DFT results

Compound & Symmetry & Functional & Unit cell volume [Å³] & Number of formula units Z & Volume per atom [Å³] \\
\hline
Al2Re & P-3m1 & GGA-PBEsol & 42.85 & 1 & 14.28 \\